DFT results

Task: estimate the DFT (PBE) result for Al1 Be2 Ga3 O8 (Pm, monoclinic).
Answer: average bond length from Ga to its 4 closest atoms 1.855 Å and average bond length from Al to its 4 closest atoms 1.793 Å